## Sr11In7 (Fm-3m), dilute Al dopant
r2SCAN results
remark: it replaces In; with a chemical potential of -0.97 eV for the replaced atom
solution energy relative to the elemental solute: -0.37 eV

## ZrCuSiP (P4/nmm), dilute As dopant
r2SCAN results
remark: it replaces P; with a chemical potential of -0.81 eV for the replaced atom
solution energy relative to the elemental solute: -0.32 eV

## Mo9Se11 (P63/m), dilute Cu solute
r2SCAN results
remark: it replaces Mo; with a chemical potential of 0.0 eV for the replaced atom
solution energy relative to the elemental solute: 1.18 eV

## AlB2-type MnB2, dilute Sc-on-Mn substitution
r2SCAN results
remark: with a chemical potential of -0.86 eV for the replaced atom
solution energy relative to the elemental solute: -1.96 eV

## Nb3Al2C (P4_132), dilute Sn dopant
r2SCAN results
remark: it replaces Al; with a chemical potential of -0.69 eV for the replaced atom
solution energy relative to the elemental solute: 0.22 eV

## NiPdGe (P4/nmm), dilute Sc dopant
r2SCAN results
remark: it replaces Ge; with a chemical potential of -1.06 eV for the replaced atom
solution energy relative to the elemental solute: -0.96 eV

## alpha-ZrSi (Pnma), dilute B solute on Si's site
r2SCAN results
remark: with a chemical potential of -1.24 eV for the replaced atom
solution energy relative to the elemental solute: -0.30 eV

## AlB2-type HfB2 (P6/mmm), dilute O solute on B's site
r2SCAN results
remark: with a chemical potential of -1.6 eV for the replaced atom
solution energy relative to the elemental solute: 0.34 eV

## hexagonal NbSi2, dilute Ir dopant
r2SCAN results
remark: it replaces Nb; with a chemical potential of -1.61 eV for the replaced atom
solution energy relative to the elemental solute: -0.33 eV

## Ta2Ge (Pnma), dilute Y dopant
r2SCAN results
remark: it replaces Ta; with a chemical potential of -0.15 eV for the replaced atom
solution energy relative to the elemental solute: -0.56 eV